1. MgAl<sub>2</sub>GeO<sub>6</sub> (R3, rhombohedral): r²SCAN unit-cell volume (hexagonal axes, 30 atoms) 270.9 Å³
2. MnPdAs (P4/nmm, tetragonal): r²SCAN cell volume V (Z = 2) 97.74 Å³
3. VZn<sub>3</sub> (P6<sub>3</sub>/mmc, hexagonal): SevenNet-0 (machine-learned potential) volume of the conventional unit cell 113.9 Å³, number of formula units Z 2
4. gallium phosphate (GaPO<sub>4</sub>) (I-4, tetragonal): PET-OMAD-S (machine-learned potential) volume of the unit cell (12 atoms) 181.2 Å³
5. CsBiS<sub>2</sub> (R3m, rhombohedral): HSE06 volume of the conventional unit cell (hexagonal axes) 367.2 Å³, number of atoms in the cell 12
6. CaCdPH (P6<sub>3</sub>mc, hexagonal): MS-B86bl unit cell volume 156.5 Å³, number of atoms in the cell 8, volume per atom 19.56 Å³
7. Sr<sub>3</sub>BrCl<sub>2</sub>F<sub>3</sub> (Pmmn, orthorhombic): GGA-PBE cell volume V (Z = 2) 381.1 Å³, volume per atom 21.17 Å³
8. PtBiSe (P2<sub>1</sub>3, cubic): r²SCAN cell volume V (12 atoms) 275.3 Å³
9. sodium tantalate (NaTaO<sub>3</sub>) (Pnma, orthorhombic): MACE-MPA-0 (machine-learned potential) (remark: doubtful) volume of the conventional unit cell 270.8 Å³, number of atoms in the cell 20
10. SnSi<sub>3</sub>C<sub>4</sub> (Cm, monoclinic): PET-OMAD-S (machine-learned potential) cell volume 185.7 Å³, number of formula units Z 2
11. RuCoNiAl<sub>3</sub> (P4mm, tetragonal): SevenNet-0 (machine-learned potential) cell volume 74.80 Å³, number of atoms in the cell 6
12. GdAg<sub>2</sub>Si<sub>2</sub> (I4/mmm, tetragonal): r²SCAN unit cell volume (10 atoms) 185.7 Å³